| Compound | Space group | Case | Method | Remark | Result |
|---|---|---|---|---|---|
| TcCoO₃ | R3̄ | - | r2SCAN | - | mass density 6.41 g/cm^3; energy relative to competing phases 35 meV/atom; cohesive energy (E_coh) 5.33 eV per atom |
| C₃₀H₃₆B₂O₄ | P1̄ | - | r²SCAN+rVV10 | - | V_zz at the B nucleus 2.63 ×10²¹ V/m²; B-site field-gradient asymmetry parameter 0.87; magnitude of the B quadrupole coupling constant 2.59 MHz; highest B NQR frequency 1.45 MHz |
| C₁₀H₁₆BrCuN₄Se₂ | C2/c | - | r²SCAN+rVV10 | - | E_hull 188 meV/atom; cohesive energy (E_coh) 4.34 eV per atom; mass density 2.23 g/cm^3 |
| C₁₂H₂₂Br₂MgN₁₀O₆ | P1̄ | - | r²SCAN+rVV10 | - | V_zz at the Mg nucleus -0.52 ×10²¹ V/m²; Mg-site field-gradient asymmetry parameter 0.65; magnitude of the Mg quadrupole coupling constant 2.48 MHz; highest Mg NQR frequency 0.695 MHz; V_zz at the Br nucleus -5.02 ×10²¹ V/m²; Br-site field-gradient asymmetry parameter 0.71 |
| BiAg₂GeO₅ | P2₁/c | - | r²SCAN+rVV10 | - | cell volume per atom 14.6 Å³ per atom |
| AgPS | Pnma | Ag vacancy, in the growth that favours it most | r²SCAN with HSE06 band edges | - | ΔE_f(q = 0) with the Fermi energy at the VBM 0.77 eV; ΔE_f(q = -1) with the Fermi energy at the VBM 0.81 eV |
| FeZnGeO₄ | P4₁22 | - | r²SCAN+U | - | number of electrons in occupied 4p states per Ge atom 0.9; DOS-weighted average of E − E_VBM over occupied Ge 4p states -6.52 eV; number of electrons in occupied 2p states per O atom 5.2; DOS-weighted average of E − E_VBM over occupied O 2p states -4.63 eV |
| SnKRbSeS₂ | P1̄ | - | r²SCAN+rVV10 | - | stiffness coefficient c44 12.9 GPa; stiffness coefficient c55 3.6 GPa; stiffness coefficient c66 5.2 GPa; stiffness coefficient c14 2.2 GPa; stiffness coefficient c15 -2.1 GPa; stiffness coefficient c16 -1.8 GPa |
| V₃Mg₆Li₂₃N₁₆ | I4̄3m | (100) surface plane | r2SCAN | - | surface energy σ 0.89 J/m^2 |
| Sn₃S₄Se₂ | - | Se_{Sn}⁰ (next to 5 S and 1 Se) in a sheet, supercell of 27 atoms | PBEsol | - | electron affinity (EA) 5.08 eV |
| Ni₄MgYb | F4̄3m | - | r2SCAN | - | magnetic moment per atom 0.24 Bohr magnetons per atom |
| chalcopyrite InAgTe₂ | - | N_{Te} | r²SCAN+rVV10 with HSE06 band edges | - | (0/-) acceptor level above the valence band 0.03 eV; (0/-) acceptor level below the conduction band 0.96 eV |
| Cr₄BiRbO₁₄ | P2₁/c | Pb_{Bi}, reservoirs: phases into which the host would decompose | r²SCAN with HSE06 band edges | - | ΔE_f(q = +1) with the Fermi energy at the VBM -0.13 eV; ΔE_f(q = 0) with the Fermi energy at the VBM 1.31 eV; ΔE_f(q = -1) with the Fermi energy at the VBM 2.50 eV |
| In8Te12S3 | C2/c | - | r²SCAN+rVV10 and r²SCAN | - | strongest infrared line wavenumber 284 cm-1; integrated molar absorption coefficient of the strongest IR band 674 km/mol; sum of infrared (IR) band intensities 5507 km/mol; wavenumber of the highest-lying longitudinal polar phonon 307 cm-1 |
| AlInMg₅ | P4/mmm | - | r2SCAN | - | In 5s partial density of states at the Fermi level per eV per In atom 0.091; In 5p partial density of states at the Fermi level per eV per In atom 0.46; Al 3p partial density of states at the Fermi level per eV per Al atom 0.57 |
| Hf₂YN₃ | I4/mmm | - | PET-OMAD-S (machine-learned potential) | - | lowest Γ-point phonon frequency excluding acoustic modes (imaginary reported as negative) 129.4 cm-1 |
| Si₂Se₃S | Cm | Hᵢ | r²SCAN+rVV10 with HSE06 band edges | - | (+/-) transition level above the valence band 1.71 eV; (+/-) transition level below the conduction band 1.18 eV |
| CsTlBa2V2O8 | P21 | - | HSE06 | - | calculated smallest valence-to-conduction band separation at the same k-point 5.07 eV; calculated band gap with SOC 4.73 eV |
| Ga₂Zn₃CdAg₂S₈ | P1 | (010) surface plane, top layer AgS, then GaS, from the bulk band edges | r2SCAN | - | VBM depth below vacuum 6.30 eV |
| BaO(100)/Sb₂Se₃(100) | - | - | r²SCAN+rVV10 | - | interface separation energy 0.313 J/m^2; closest atomic contact across the interface 3.32 angstrom; dipole potential step across the interface -0.807 eV |
| monoclinic TiBa₂O₄ | - | Ga_{Ti}, on 1 of 4 sublattice sites | r²SCAN+rVV10 | doubtful: it includes the strain energy of another functional's geometry | substitution energy E_sub 6.23 eV |
| Zr₄SnC₂Bi | P6̄m2 | - | r2SCAN | - | mean Bader effective charge Q_B of Zr 1.60 e; mean Bader effective charge Q_B of Sn -1.01 e; mean Bader effective charge Q_B of C -2.23 e; mean Bader effective charge Q_B of Bi -0.93 e |
| Hg₂MgSe₃ | Imm2 | positive charge carriers (holes) | HSE06 + spin-orbit coupling | - | thermopower at room temperature for a doping level of 1e+18 cm⁻³ 469 μV/K; thermopower at room temperature for a doping level of 1e+19 cm⁻³ 281 μV/K; thermopower at room temperature for a doping level of 1e+20 cm⁻³ 135 μV/K; thermopower at room temperature for a doping level of 1e+21 cm⁻³ 49 μV/K |
| Rh₅TiSc₂Si₂ | P4/mbm | - | r2SCAN | - | unscreened free-electron (Drude) plasma energy 4.08 eV; minimum Drude plasma frequency over polarization directions 1.58 eV; position of the lowest plasmon resonance 18.68 eV; solar absorptance at zero transmittance 44 %; daylight transmittance of a 10 nm film 23 %; width of the hyperbolic region 0.00 eV |